Calculated properties

At the r²SCAN+rVV10 level, InGaAs2 (I-42d) shows a unit cell volume of 402.2 Å³ and a number of atoms in the cell of 16. According to DFT-PBEsol, Ag4 Gd3 Li1 (#229) has a unit cell volume (Z = 2) of 356.1 Å³. According to WC, LiBa2NS (P4/mmm) has a unit cell volume (Z = 1) of 116.4 Å³. According to r²SCAN-L, Ag4 Ba1 Y1 (#216) has a unit cell volume (Z = 4) of 576.7 Å³ and a volume per atom of 24.03 Å³. At the DFT-r2SCAN level, Nb1 Rh2 Ru2 W1 (#44) shows a unit cell volume of 180.8 Å³, a number of formula units Z of 2 and a volume per atom of 15.06 Å³. At the PET-OMAD-S (machine-learned potential) level, Br1 La1 Te1 (#129) shows a unit cell volume (Z = 2) of 181.9 Å³ and a volume per atom of 30.31 Å³. According to DFT-r2SCAN, Mn2Co2NiPtGa2 (P-4m2) has a unit cell volume (Z = 1) of 100.9 Å³. According to MS0, Ag2 Ga1 (#10) has a unit cell volume of 98.31 Å³ and a number of formula units Z of 2. At the MACE-MPA-0 (machine-learned potential) level, SiO2 (Ima2) shows a unit cell volume of 445.9 Å³ and a number of formula units Z of 8. According to DFT-r2SCAN, VMo4Cr (P4/mmm) has a unit cell volume (Z = 1) of 87.18 Å³. At the DFT-r2SCAN level, ordered Sc0.5In0.25Al0.25N (#65) shows a unit cell volume of 176.0 Å³, a number of atoms in the cell of 16 and a volume per atom of 11.00 Å³. At the DFT-r2SCAN level, Al1 O2 Pd1 (#166) shows a unit cell volume (hexagonal axes) of 124.3 Å³ and a number of formula units Z of 3. At the DFT (LDA) level, Ag1 As1 Li1 Na1 (#216) shows a unit cell volume (16 atoms) of 264.1 Å³. According to SCAN, cubic PbTiO3 (Pm-3m) has a unit cell volume of 60.88 Å³, a number of atoms in the cell of 5 and a volume per atom of 12.18 Å³. According to PET-OMAD-S (machine-learned potential), Mg2Hg2SeTe3 (Cm) has a unit cell volume of 514.8 Å³ and a number of formula units Z of 2. At the GFN1-xTB (tight binding) level, Ni1 Si2 (#225) shows a unit cell volume of 179.7 Å³ and a number of atoms in the cell of 12. At the DFT-PBEsol level, Ag2 Cd1 Sn1 Te4 (#121) shows a unit cell volume of 525.3 Å³ and a number of formula units Z of 2. At the DFT-PBEsol level, Ba1 F1 N3 (#194) shows a unit cell volume (10 atoms) of 190.9 Å³. According to SCAN+rVV10, ordered Zn0.5Cd0.5Se2 (#14) has a unit cell volume of 269.3 Å³ and a number of atoms in the cell of 12. At the DFT-r2SCAN level, As2 Co1 Li2 Nb1 (#115) shows a unit cell volume (6 atoms) of 98.52 Å³ and a volume per atom of 16.42 Å³. According to LAK, B20 CrSi has a unit cell volume (8 atoms) of 101.8 Å³. According to DFT-PBEsol, F1 La1 Te1 (#129) has a unit cell volume of 136.0 Å³, a number of formula units Z of 2 and a volume per atom of 22.67 Å³. According to r²SCAN+rVV10, S2 Sm1 Tl1 (#166) has a unit cell volume (hexagonal axes) of 322.1 Å³ and a number of atoms in the cell of 12. At the MACE-MPA-0 (machine-learned potential) level, CoPt2Ni (Pmmm) shows a unit cell volume (4 atoms) of 54.06 Å³. At the DFT-PBEsol level, B1 C1 La2 Rh6 (#225) shows a unit cell volume of 596.9 Å³, a number of atoms in the cell of 40 and a volume per atom of 14.92 Å³. According to r²SCAN+rVV10, Ba5Tl2Pb (I4/mcm) has a unit cell volume (32 atoms) of 1395 Å³. At the DFT-HSE06 level, O8 Ra1 Ru1 S2 (#147) shows a unit cell volume of 168.5 Å³ and a number of atoms in the cell of 12. According to DFT-r2SCAN, Al3 Fe2 Si1 (#227) has a unit cell volume (96 atoms) of 1235 Å³. At the DFT-HSE06 level, Li2 S1 Se2 Si1 (#36) shows a unit cell volume (Z = 4) of 522.2 Å³. At the MACE-MPA-0 (machine-learned potential) level, Al1 Lu4 Nb1 O10 (#9) shows a unit cell volume of 911.4 Å³ and a number of formula units Z of 4. According to r²SCAN+SOC, Cu3 Ta13 (#38) has a unit cell volume (Z = 2) of 543.4 Å³ and a volume per atom of 16.98 Å³. According to optB88-vdW, Al1 Nb2 Sb3 (#115) has a unit cell volume of 125.6 Å³ and a number of atoms in the cell of 6.